Calculated properties

According to r2SCAN with spin–orbit coupling, free holes in tetragonal ZnIn₂Te₄ (P4̄2m) (remark: The undoped crystal's own electrons and holes change the coefficient by 10 μV/K or more up to 10¹⁸ per cm³ at 900 K, and the second set's often at heavier doping and lower temperature too. Those values hang on the gap, and on giving electrons and holes the same relaxation time. r2SCAN usually makes a gap too narrow. HSE06 gives these bands a gap of 1.23 eV) has a Seebeck coefficient at 900 K (doping 1e+18 per cm³) of 554 μV/K, a Seebeck coefficient at 900 K (doping 1e+19 per cm³) of 442 μV/K, a Seebeck coefficient at 900 K (doping 1e+20 per cm³) of 261 μV/K and a Seebeck coefficient at 900 K (doping 1e+21 per cm³) of 118 μV/K. At the r2SCAN with spin–orbit coupling level, free holes in rhombohedral Ca₃Lu₄O₉ (R3) (remark: The holes are so heavy that they may hop rather than move in bands, which the calculation assumes) shows a Seebeck coefficient at 900 K (doping 1e+18 per cm³) of 822 μV/K, a Seebeck coefficient at 900 K (doping 1e+19 per cm³) of 623 μV/K, a Seebeck coefficient at 900 K (doping 1e+20 per cm³) of 425 μV/K and a Seebeck coefficient at 900 K (doping 1e+21 per cm³) of 228 μV/K. At the r2SCAN with spin–orbit coupling level, conduction electrons in tetragonal AgCuIn₂S₄ (I4̄2m) (remark: The undoped crystal's own electrons and holes change the coefficient by 10 μV/K or more up to 10¹⁸ per cm³ at 600 K and up to 10¹⁹ at 900 K, and the second set's often at heavier doping and lower temperature too. Those values hang on the gap, and on giving electrons and holes the same relaxation time. r2SCAN usually makes a gap too narrow. HSE06 gives these bands a gap of 1.09 eV) shows a Seebeck coefficient at 900 K (doping 1e+18 per cm³) of -139 μV/K, a Seebeck coefficient at 900 K (doping 1e+19 per cm³) of -154 μV/K and a Seebeck coefficient at 900 K (doping 1e+20 per cm³) of -78 μV/K. According to r2SCAN with spin–orbit coupling, free holes in tetragonal In₂AlAs₃ (I4̄m2) (remark: The undoped crystal's own electrons and holes change the coefficient by 10 μV/K or more up to 10¹⁸ per cm³ at 900 K, and the second set's often at heavier doping and lower temperature too. Those values hang on the gap, and on giving electrons and holes the same relaxation time. r2SCAN usually makes a gap too narrow. HSE06 gives these bands a gap of 1.03 eV) has a Seebeck coefficient at 900 K (doping 1e+18 per cm³) of 545 μV/K, a Seebeck coefficient at 900 K (doping 1e+19 per cm³) of 439 μV/K, a Seebeck coefficient at 900 K (doping 1e+20 per cm³) of 255 μV/K and a Seebeck coefficient at 900 K (doping 1e+21 per cm³) of 113 μV/K. At the r2SCAN with spin–orbit coupling level, conduction electrons in monoclinic Sr₂TaN₃ (C2/c) shows a Seebeck coefficient at 900 K (doping 1e+18 per cm³) of -782 μV/K, a Seebeck coefficient at 900 K (doping 1e+19 per cm³) of -584 μV/K, a Seebeck coefficient at 900 K (doping 1e+20 per cm³) of -386 μV/K and a Seebeck coefficient at 900 K (doping 1e+21 per cm³) of -191 μV/K. According to r2SCAN with spin–orbit coupling, holes in Cs2Zn3S4 (Ibam) has a Seebeck coefficient at 900 K (doping 1e+18 per cm³) of 784 μV/K, a Seebeck coefficient at 900 K (doping 1e+19 per cm³) of 586 μV/K, a Seebeck coefficient at 900 K (doping 1e+20 per cm³) of 389 μV/K and a Seebeck coefficient at 900 K (doping 1e+21 per cm³) of 199 μV/K. At the HSE06 with spin–orbit coupling level, holes in fergusonite LaNbO4 (C2/c) shows a Seebeck coefficient at 900 K (doping 1e+18 per cm³) of 821 μV/K, a Seebeck coefficient at 900 K (doping 1e+19 per cm³) of 623 μV/K, a Seebeck coefficient at 900 K (doping 1e+20 per cm³) of 425 μV/K and a Seebeck coefficient at 900 K (doping 1e+21 per cm³) of 232 μV/K. At the HSE06 with spin–orbit coupling level, conduction electrons in monoclinic SrBiO₃ (C2/m) shows a Seebeck coefficient at 900 K (doping 1e+18 per cm³) of -497 μV/K, a Seebeck coefficient at 900 K (doping 1e+19 per cm³) of -346 μV/K and a Seebeck coefficient at 900 K (doping 1e+20 per cm³) of -178 μV/K. According to r2SCAN with spin–orbit coupling, conduction electrons in hexagonal Y₂O₂(CN₂) (P6₃/mmc) has a Seebeck coefficient at 900 K (doping 1e+18 per cm³) of -658 μV/K, a Seebeck coefficient at 900 K (doping 1e+19 per cm³) of -461 μV/K, a Seebeck coefficient at 900 K (doping 1e+20 per cm³) of -273 μV/K and a Seebeck coefficient at 900 K (doping 1e+21 per cm³) of -133 μV/K. According to r2SCAN with spin–orbit coupling, holes in Zn2Pt3O8 (C2/m) has a Seebeck coefficient at 900 K (doping 1e+18 per cm³) of 780 μV/K, a Seebeck coefficient at 900 K (doping 1e+19 per cm³) of 589 μV/K, a Seebeck coefficient at 900 K (doping 1e+20 per cm³) of 392 μV/K and a Seebeck coefficient at 900 K (doping 1e+21 per cm³) of 203 μV/K. At the r2SCAN with spin–orbit coupling level, free holes in orthorhombic Mg₂CdTeSe₂ (Cmc2₁) shows a Seebeck coefficient at 900 K (doping 1e+18 per cm³) of 733 μV/K, a Seebeck coefficient at 900 K (doping 1e+19 per cm³) of 535 μV/K, a Seebeck coefficient at 900 K (doping 1e+20 per cm³) of 338 μV/K and a Seebeck coefficient at 900 K (doping 1e+21 per cm³) of 153 μV/K. According to HSE06 with spin–orbit coupling, holes in GaAl3P4 (P-43m) has a Seebeck coefficient at 900 K (doping 1e+18 per cm³) of 722 μV/K, a Seebeck coefficient at 900 K (doping 1e+19 per cm³) of 524 μV/K, a Seebeck coefficient at 900 K (doping 1e+20 per cm³) of 328 μV/K and a Seebeck coefficient at 900 K (doping 1e+21 per cm³) of 146 μV/K.